Computed values

Q: What does GGA-PBEsol give for barium monoferrite (BaFe2O4) (space group P6322, no. 182)?
A: The cell volume V (Z = 2) is 216.0 Å³.

Task: estimate the r2SCAN+D4 result for Cl5O2PS (space group P21, no. 4).
Answer: conventional cell volume (18 atoms) 454.5 Å³

Task: estimate the GGA-PBE result for MgS2Sn (space group P4/mmm, no. 123).
Answer: unit cell volume 87.13 Å³ and number of formula units Z 1

Task: estimate the PW91 result for InGa2P3 (space group Cmc21).
Answer: unit cell volume (Z = 4) 550.9 Å³ and volume per atom 22.95 Å³

Q: What does SG4 give for CdCu2GeSeTe3 (space group Cm, no. 8)?
A: The volume of the conventional unit cell is 423.6 Å³, the number of formula units Z is 2 and the volume per atom is 26.47 Å³.

Task: estimate the vdW-DF-cx result for CuLiS (space group Cmcm, no. 63).
Answer: unit cell volume (Z = 4) 181.2 Å³

Task: estimate the r²SCAN result for germanium dioxide (GeO2) (space group I4/mmm, no. 139).
Answer: unit cell volume (24 atoms) 511.0 Å³

Task: estimate the LDA result for MgS2 (space group Pnnm, no. 58).
Answer: volume of the conventional unit cell (6 atoms) 111.3 Å³

Q: What does r²SCAN give for B2CTa2Zr (space group Cmmm, no. 65)?
A: The unit-cell volume is 143.9 Å³ and the number of atoms in the cell is 12.

Task: estimate the LDA result for Au2Ni3Sn2 (space group Cm, no. 8).
Answer: cell volume V 220.2 Å³, number of atoms in the cell 14 and volume per atom 15.73 Å³

Q: What does GGA-PBEsol give for AgSn3 (space group P4/mmm, no. 123)?
A: The unit cell volume (Z = 1) is 95.41 Å³.

Task: estimate the r2SCAN+rVV10 result for Bi2C43O9 (space group P321, no. 150).
Answer: unit cell volume 521.1 Å³ and number of atoms in the cell 54

Task: estimate the GGA-PBEsol result for Ti6RhNi5 (space group C2/m).
Answer: unit cell volume 317.7 Å³ and number of formula units Z 2

Q: What does r²SCAN give for LiSbS2 (space group I41/amd)?
A: The volume of the unit cell (Z = 4) is 321.3 Å³.

Task: estimate the r²SCAN result for Mg3Y2Zn5 (space group Amm2, no. 38).
Answer: cell volume 407.1 Å³ and number of formula units Z 2

Q: What does r2SCAN+rVV10 give for Sr2Zn3As2O2 (space group I4/mmm)?
A: The volume of the unit cell is 311.2 Å³ and the number of atoms in the cell is 18.

Q: What does r²SCAN give for CuGe2Sc2 (space group C2/m, no. 12)?
A: The unit cell volume is 347.6 Å³ and the number of atoms in the cell is 20.

Task: estimate the WC result for As3Cd2CsMg2 (space group Pmmm, no. 47).
Answer: cell volume V 212.5 Å³ and number of formula units Z 1

Task: estimate the r²SCAN result for AuCs2 (space group Cmcm, no. 63).
Answer: conventional cell volume (12 atoms) 724.4 Å³ and volume per atom 60.37 Å³

Task: estimate the r²SCAN result for BCa2N5 (space group C2/m, no. 12).
Answer: unit cell volume (16 atoms) 244.8 Å³

Q: What does GGA-PBEsol give for wurtzite cadmium selenide?
A: The unit-cell volume (Z = 2) is 112.9 Å³.

Task: estimate the r2SCANh result for BaEr2O5Zn (space group Pnma, no. 62).
Answer: cell volume V 481.7 Å³ and number of formula units Z 4

Task: estimate the r2SCAN+U+rVV10 result for Br5MnRb3 (space group I4/mcm, no. 140).
Answer: unit cell volume (Z = 4) 1240 Å³

Task: estimate the r²SCAN result for AuKSe (space group Cmcm, no. 63).
Answer: unit-cell volume 360.1 Å³, number of atoms in the cell 12 and volume per atom 30.01 Å³

Task: estimate the r2SCANh result for O32TeTi15 (space group Fmm2, no. 42).
Answer: volume of the conventional unit cell (Z = 4) 2016 Å³

Task: estimate the r2SCAN+rVV10 result for Ge2WO7 (space group P21).
Answer: unit cell volume 812.0 Å³, number of formula units Z 8 and volume per atom 10.15 Å³

Q: What does AM05 give for GeSb2S4 (space group I-4m2)?
A: The unit-cell volume (Z = 2) is 315.4 Å³.

Task: estimate the r2SCAN+rVV10 result for BiIn3Se6 (space group P21/m).
Answer: cell volume 535.2 Å³ and number of atoms in the cell 20

Q: What does SevenNet-0 (machine-learned potential) give for CsO2Sb (space group C2/c, no. 15)?
A: The cell volume V (Z = 4) is 402.6 Å³.

Q: What does r²SCAN give for F5SrTl (space group P4/mmm, no. 123)?
A: The volume of the conventional unit cell (7 atoms) is 90.23 Å³.

Task: estimate the r²SCAN result for Au3BiPd12 (space group P4/mmm, no. 123).
Answer: unit cell volume (16 atoms) 255.0 Å³

Q: What does r2SCAN+U give for CaMn4O6 (space group P21, no. 4)?
A: The unit cell volume (Z = 2) is 246.0 Å³.